DFT results

| compound | space group | theory | remark | result |
|---|---|---|---|---|
| MgCd2Be2Te5 | I-4m2 | PBEsol | - | volume of the unit cell 575.1 Å³; number of formula units Z 2 |
| trigonal Nb2ZrS4Te2 | #164 | r2SCAN+rVV10 | - | volume of the unit cell (Z = 1) 207.3 Å³ |
| rhombohedral BaPt3 | #166 | HSE06 | - | volume of the unit cell (hexagonal axes, Z = 3) 295.2 Å³ |
| HfTe2 | P63mc | optB88-vdW | - | volume of the unit cell 193.3 Å³; number of formula units Z 2 |
| beta-GeS2 | #14 | HSE06 | it relaxed far from the starting structure | volume of the unit cell 1500 Å³; number of formula units Z 16 |
| rhombohedral Ca4RuO6 | #167 | SevenNet-l3i5 (machine-learned potential) | - | volume of the unit cell (hexagonal axes) 862.2 Å³; number of formula units Z 6 |
| Li3FeV4O12 | P1 | r2SCAN+U | - | volume of the unit cell (Z = 1) 237.2 Å³; volume per atom 11.86 Å³ |
| tetragonal Li2HgSiO4 | #121 | r2SCAN | - | volume of the unit cell 177.4 Å³; number of formula units Z 2; volume per atom 11.09 Å³ |
| orthorhombic NaBiSSe | #31 | PBE | - | volume of the unit cell (Z = 2) 202.1 Å³ |
| rhombohedral In4GaP4Sb | #160 | r2SCAN+D3(BJ) | - | volume of the unit cell (hexagonal axes) 780.1 Å³; number of atoms in the cell 30; volume per atom 26.00 Å³ |
| orthorhombic CaGaAlS4 | #63 | r2SCAN | - | volume of the unit cell 637.7 Å³; number of formula units Z 4 |
| orthorhombic Ti2Ir7 | #69 | SevenNet-l3i5 (machine-learned potential) | - | volume of the unit cell (36 atoms) 558.9 Å³ |
| tetragonal MoGe2 | - | r2SCAN | - | volume of the unit cell 90.30 Å³; number of atoms in the cell 6 |
| tetragonal Ga2InN3 | #119 | PET-OMAD-S (machine-learned potential) | - | volume of the unit cell (12 atoms) 152.0 Å³ |
| tetragonal Ir2Cu | #140 | PET-MAD-S 1.6 (machine-learned potential) | - | volume of the unit cell 163.5 Å³; number of formula units Z 4 |
| orthorhombic TiGeO4 | #65 | PBE | - | volume of the unit cell 122.8 Å³; number of formula units Z 2 |
| monoclinic HfVS4 | #12 | PBE+D3(BJ) | - | volume of the unit cell (Z = 2) 228.2 Å³ |
| clinoenstatite-type MgGeO3 | - | MACE-MPA-0 (machine-learned potential) | - | volume of the unit cell 453.8 Å³; number of formula units Z 8 |
| TiMnSn | Cmmm | r2SCAN | - | volume of the unit cell 213.4 Å³; number of atoms in the cell 12 |
| tetragonal MgZnTe2 | #122 | HSE06 | - | volume of the unit cell 501.6 Å³; number of atoms in the cell 16 |
| rhombohedral RbNaLiAsCl6 | #146 | r2SCAN | - | volume of the unit cell (hexagonal axes, 30 atoms) 870.2 Å³ |
| orthorhombic Hf3Fe2Ge3 | #63 | PBE | - | volume of the unit cell (Z = 4) 518.4 Å³ |
| trigonal Mg2HgZn5Se8 | #156 | HISS | - | volume of the unit cell 388.3 Å³; number of atoms in the cell 16 |
| monoclinic Li3PaSe4 | #13 | r2SCAN | - | volume of the unit cell (16 atoms) 355.8 Å³ |